DFT results

DFT (r2SCAN) run on Sc5Rh15B (space group P4/mmm) finished: unit cell volume = 305.8 Å³, number of atoms in the cell = 21
PET-MAD-S 1.6 (machine-learned potential) run on SnSi2CGe2 (space group Cm) finished: unit cell volume (Z = 2) = 224.6 Å³, volume per atom = 18.72 Å³
DFT (r2SCAN) run on Mn2CoH5 (space group I4mm) finished: unit cell volume (16 atoms) = 118.6 Å³
DFT (r2SCAN) run on Co2Pd3 (space group P4132) finished: volume of the conventional unit cell (Z = 4) = 270.6 Å³, volume per atom = 13.53 Å³
SCAN+rVV10 run on NbNiCuIn (space group F-43m) finished: volume of the unit cell (Z = 4) = 233.3 Å³, volume per atom = 14.58 Å³
DFT (r2SCAN) run on β-magnesium molybdate finished: unit cell volume (Z = 8) = 642.2 Å³
PET-OMat-S (machine-learned potential) run on Ti2CrIr2NiAl2 (space group P-4m2) finished: unit-cell volume (8 atoms) = 110.4 Å³
PET-OMat-S (machine-learned potential) run on trirutile magnesium ditantalate finished: volume of the unit cell (Z = 2) = 211.3 Å³, volume per atom = 11.74 Å³